## LaGaSb2 in C2221
r2SCAN+rVV10 results
interband imaginary permittivity ε″ at 3 eV: 20
interband imaginary permittivity ε″ at 5 eV: 9.8

## In7Pt4Ca3 in C2/m
r2SCAN results
interband imaginary permittivity ε″ at 0.5 eV: 97
interband imaginary permittivity ε″ at 0.75 eV: 71
interband imaginary permittivity ε″ at 1 eV: 44
interband imaginary permittivity ε″ at 1.25 eV: 35
interband imaginary permittivity ε″ at 1.5 eV: 29
interband imaginary permittivity ε″ at 2 eV: 16

## Rh3Sr5 in P6_3/mcm
r2SCAN results
interband imaginary permittivity ε″ at 3 eV: 11
interband imaginary permittivity ε″ at 5 eV: 3.0

## Zn3Rh2 in P4/m
r2SCAN results
interband imaginary permittivity ε″ at 3 eV: 11
interband imaginary permittivity ε″ at 5 eV: 9.8